IrRuLaAsP in #20 / rVV10+SOC (remark: doubtful: the cell and its end members may not have kept one structure) / energy of mixing from LaRuIrAs2 and LaRuIrP2 in the I-4m2 structure -3.248 meV/atom